## hexagonal La$_{2}$O$_{3}$, N$_\text{O}$–Ge$_\text{La}$
PBE0 results
remark: some electrons of Ge_La–N_O(-4) may be the host's own
E$_{bind}$ (positive if bound) for (Ge$_\text{La}$–N$_\text{O}$)$^{-4}$ from Ge$_\text{La}^{-3}$ + N$_\text{O}^{-1}$: 0.34 eV

## corundum (Al$_{2}$O$_{3}$), Zr$_\text{Al}$–Si$_\text{Al}$
PBE0 results
remark: some electrons of Si_Al–Zr_Al(-4) may be the host's own; some electrons of Si_Al(-3) may be the host's own
E$_{bind}$ (positive if bound) for (Si$_\text{Al}$–Zr$_\text{Al}$)$^{-4}$ from Si$_\text{Al}^{-3}$ + Zr$_\text{Al}^{-1}$: 1.92 eV

## cubic GaAs, Ga$_\text{As}$–C$_\text{As}$
DFT-r2SCAN results
E$_{bind}$ (positive if bound) for (C$_\text{As}$–Ga$_\text{As}$)$^{0}$ from C$_\text{As}^{-1}$ + Ga$_\text{As}^{+1}$: 0.32 eV
E$_{bind}$ (positive if bound) for (C$_\text{As}$–Ga$_\text{As}$)$^{-1}$ from C$_\text{As}^{-1}$ + Ga$_\text{As}^{0}$: 0.14 eV
E$_{bind}$ (positive if bound) for (C$_\text{As}$–Ga$_\text{As}$)$^{-2}$ from C$_\text{As}^{-1}$ + Ga$_\text{As}^{-1}$: -0.11 eV
E$_{bind}$ (positive if bound) for (C$_\text{As}$–Ga$_\text{As}$)$^{-3}$ from C$_\text{As}^{-1}$ + Ga$_\text{As}^{-2}$: -0.46 eV

## cubic Y$_{2}$O$_{3}$, V$_\text{Y}$–Ca$_\text{Y}$
DFT-HSE06 results
E$_{bind}$ (positive if bound) for (Ca$_\text{Y}$–V$_\text{Y}$)$^{-3}$ from Ca$_\text{Y}^{-1}$ + V$_\text{Y}^{-2}$: -0.27 eV

## HfO$_{2}$ in Pca2$_{1}$, No. 29, La$_\text{Hf}$–F$_\text{O}$
DFT-r2SCAN results
E$_{bind}$ (positive if bound) for (F$_\text{O}$–La$_\text{Hf}$)$^{+1}$ from F$_\text{O}^{+1}$ + La$_\text{Hf}^{0}$: 0.22 eV
E$_{bind}$ (positive if bound) for (F$_\text{O}$–La$_\text{Hf}$)$^{0}$ from F$_\text{O}^{+1}$ + La$_\text{Hf}^{-1}$: 0.37 eV
E$_{bind}$ (positive if bound) for (F$_\text{O}$–La$_\text{Hf}$)$^{-2}$ from F$_\text{O}^{-1}$ + La$_\text{Hf}^{-1}$: 0.40 eV

## c-Si, V$_\text{Si}$–Sn$_\text{Si}$
DFT-HSE06 results
remark: the host may rearrange around v_Si(-2)
E$_{bind}$ (positive if bound) for n-type limit, E$_{F}$ = E$_{c}$: 1.31 eV

## alpha-quartz SiO$_{2}$ in P3$_{2}$21, No. 154, O$_\text{i}$–O$_\text{i}$
DFT-r2SCAN results
remark: O_i–O_i(-3) is lower with its parts further apart; O_i–O_i(-3) may not be converged
E$_{bind}$ (positive if bound) for (O$_\text{i}$–O$_\text{i}$)$^{-3}$ from O$_\text{i}^{-2}$ + O$_\text{i}^{-1}$: -1.64 eV

## beta-Si$_{3}$N$_{4}$ in P6$_{3}$/m, No. 176, H$_\text{i}$–P$_\text{Si}$
PBE0 results
remark: some electrons of P_Si–H_i(-4) may be the host's own; P_Si–H_i(-4) may not be converged; some electrons of P_Si(-3) may be the host's own
E$_{bind}$ (positive if bound) for (P$_\text{Si}$–H$_\text{i}$)$^{-4}$ from P$_\text{Si}^{-3}$ + H$_\text{i}^{-1}$: 0.15 eV

## alpha-GaN, S$_\text{N}$–Ca$_\text{Ga}$
DFT-r2SCAN results
E$_{bind}$ (positive if bound) for (Ca$_\text{Ga}$–S$_\text{N}$)$^{+1}$ from Ca$_\text{Ga}^{0}$ + S$_\text{N}^{+1}$: 0.26 eV
E$_{bind}$ (positive if bound) for (Ca$_\text{Ga}$–S$_\text{N}$)$^{0}$ from Ca$_\text{Ga}^{-1}$ + S$_\text{N}^{+1}$: 0.46 eV

## monoclinic ZrO$_{2}$ in P2$_{1}$/c, No. 14, Ti$_\text{Zr}$–Hf$_\text{Zr}$
DFT-HSE06 results
E$_{bind}$ (positive if bound) for E$_{F}$ = E$_{v}$ + E$_{g}$/2: 0.00 eV
E$_{bind}$ (positive if bound) for n-type limit, E$_{F}$ = E$_{c}$: 0.02 eV
E$_{bind}$ (positive if bound) for neutral pair from neutral constituents: 0.00 eV

## zinc-blende ZnSe in F-43m, Cl on Se's site next to N on Se's site
DFT-r2SCAN results
E$_{bind}$ (positive if bound) for (Cl$_\text{Se}$–N$_\text{Se}$)$^{0}$ from Cl$_\text{Se}^{+1}$ + N$_\text{Se}^{-1}$: 0.48 eV

## rutile GeO2 in P42/mnm, F on O's site next to a vacancy of Ge
DFT-HSE06 results
remark: F_O–v_Ge(+2) can rearrange into a lower defect; the host may rearrange around F_O–v_Ge(+2); a lower state of F_O–v_Ge(+2) may be missing; F_O–v_Ge can rearrange into a lower defect; v_Ge(0) can rearrange into a lower defect; the host may rearrange around v_Ge(0); v_Ge can rearrange into a lower defect
E$_{bind}$ (positive if bound) for p-type limit, E$_{F}$ = E$_{v}$: 1.85 eV

## beta-Ga2O3 in C2/m, F on O's site next to N on O's site
PBE0 results
remark: F_O–N_O(+4) may not be converged
E$_{bind}$ (positive if bound) for (F$_\text{O}$–N$_\text{O}$)$^{+4}$ from F$_\text{O}^{+1}$ + N$_\text{O}^{+3}$: -1.14 eV

## C in Fd-3m, O on C's site next to S on C's site
DFT-HSE06 results
remark: O_C–S_C(-2) has rearranged away from the named sites
E$_{bind}$ (positive if bound) for (O$_\text{C}$–S$_\text{C}$)$^{-2}$ from O$_\text{C}^{-2}$ + S$_\text{C}^{0}$: 5.99 eV

## wurtzite ZnO in P63mc, Cu on Zn's site next to N on O's site
PBE0 results
E$_{bind}$ (positive if bound) for (Cu$_\text{Zn}$–N$_\text{O}$)$^{+2}$ from Cu$_\text{Zn}^{0}$ + N$_\text{O}^{+2}$: 1.26 eV
E$_{bind}$ (positive if bound) for (Cu$_\text{Zn}$–N$_\text{O}$)$^{0}$ from Cu$_\text{Zn}^{0}$ + N$_\text{O}^{0}$: 0.42 eV
E$_{bind}$ (positive if bound) for (Cu$_\text{Zn}$–N$_\text{O}$)$^{-1}$ from Cu$_\text{Zn}^{0}$ + N$_\text{O}^{-1}$: 0.30 eV

## wurtzite AlN in P63mc, Li on Al's site next to Sc on Al's site
DFT-HSE06 results
E$_{bind}$ (positive if bound) for (Li$_\text{Al}$–Sc$_\text{Al}$)$^{+1}$ from Li$_\text{Al}^{+1}$ + Sc$_\text{Al}^{0}$: 0.06 eV
E$_{bind}$ (positive if bound) for (Li$_\text{Al}$–Sc$_\text{Al}$)$^{0}$ from Li$_\text{Al}^{0}$ + Sc$_\text{Al}^{0}$: 0.10 eV
E$_{bind}$ (positive if bound) for (Li$_\text{Al}$–Sc$_\text{Al}$)$^{-1}$ from Li$_\text{Al}^{-1}$ + Sc$_\text{Al}^{0}$: 0.08 eV
E$_{bind}$ (positive if bound) for (Li$_\text{Al}$–Sc$_\text{Al}$)$^{-2}$ from Li$_\text{Al}^{-2}$ + Sc$_\text{Al}^{0}$: 0.13 eV

## ZnGaInO$_{4}$ in P2/m, No. 10, H$_\text{i}$–V$_\text{Ga}$, chemically ordered alloy
DFT-HSE06 results
remark: the host may rearrange around v_Ga–H_i(+1); the host may rearrange around v_Ga(0); v_Ga can rearrange into a lower defect
E$_{bind}$ (positive if bound) for (V$_\text{Ga}$–H$_\text{i}$)$^{+1}$ from V$_\text{Ga}^{0}$ + H$_\text{i}^{+1}$: 1.64 eV

## hexagonal BN, V$_\text{B}$–N$_\text{B}$
PBE0 results
remark: the host may rearrange around N_B–v_B(-3); N_B–v_B(-3) may not be converged; v_B(-3) may not be converged; v_B can rearrange into a lower defect
E$_{bind}$ (positive if bound) for (N$_\text{B}$–V$_\text{B}$)$^{-3}$ from N$_\text{B}^{0}$ + V$_\text{B}^{-3}$: 1.13 eV

## molybdenite (MoS$_{2}$) in P6$_{3}$/mmc, No. 194, O$_\text{S}$–N$_\text{S}$
DFT-HSE06 results
remark: N_S–O_S(0) has its parts in two layers
E$_{bind}$ (positive if bound) for p-type limit, E$_{F}$ = E$_{v}$: 0.00 eV
E$_{bind}$ (positive if bound) for neutral pair from neutral constituents: 0.00 eV

## zinc blende InP, Zn$_\text{In}$–Sn$_\text{In}$
DFT-HSE06 results
E$_{bind}$ (positive if bound) for p-type limit, E$_{F}$ = E$_{v}$: 0.30 eV
E$_{bind}$ (positive if bound) for E$_{F}$ = E$_{v}$ + E$_{g}$/2: 0.30 eV
E$_{bind}$ (positive if bound) for n-type limit, E$_{F}$ = E$_{c}$: 0.30 eV
E$_{bind}$ (positive if bound) for neutral pair from neutral constituents: 1.65 eV

## rutile SnO$_{2}$, V$_\text{O}$–Al$_\text{Sn}$
DFT-r2SCAN results
E$_{bind}$ (positive if bound) for (Al$_\text{Sn}$–V$_\text{O}$)$^{+1}$ from Al$_\text{Sn}^{-1}$ + V$_\text{O}^{+2}$: 1.46 eV

## cubic Sc$_{2}$O$_{3}$, V$_\text{Sc}$–Zr$_\text{Sc}$
DFT-HSE06 results
E$_{bind}$ (positive if bound) for E$_{F}$ = E$_{v}$ + E$_{g}$/2: 0.99 eV
E$_{bind}$ (positive if bound) for n-type limit, E$_{F}$ = E$_{c}$: 0.02 eV
E$_{bind}$ (positive if bound) for neutral pair from neutral constituents: 3.78 eV

## ZrHfO$_{4}$ in Pc, No. 7, V$_\text{O}$–F$_\text{O}$, chemically ordered alloy
DFT-r2SCAN results
E$_{bind}$ (positive if bound) for (F$_\text{O}$–V$_\text{O}$)$^{+3}$ from F$_\text{O}^{+1}$ + V$_\text{O}^{+2}$: -0.25 eV
E$_{bind}$ (positive if bound) for (F$_\text{O}$–V$_\text{O}$)$^{+2}$ from F$_\text{O}^{+1}$ + V$_\text{O}^{+1}$: -0.13 eV
E$_{bind}$ (positive if bound) for (F$_\text{O}$–V$_\text{O}$)$^{+1}$ from F$_\text{O}^{+1}$ + V$_\text{O}^{0}$: 0.04 eV
E$_{bind}$ (positive if bound) for (F$_\text{O}$–V$_\text{O}$)$^{0}$ from F$_\text{O}^{+1}$ + V$_\text{O}^{-1}$: 0.22 eV
E$_{bind}$ (positive if bound) for (F$_\text{O}$–V$_\text{O}$)$^{-3}$ from F$_\text{O}^{-1}$ + V$_\text{O}^{-2}$: 0.78 eV

## zinc blende AlAs, O$_\text{As}$–O$_\text{As}$
DFT-HSE06 results
E$_{bind}$ (positive if bound) for p-type limit, E$_{F}$ = E$_{v}$: 0.06 eV